Simulation summary

Calculations on Zn$_{2}$Pt$_{4}$Pd in R$\bar{3}$m, rhombohedral with r²SCAN yield a volume of the conventional unit cell (hexagonal axes) of 308.9 Å³ and a number of formula units Z of 3.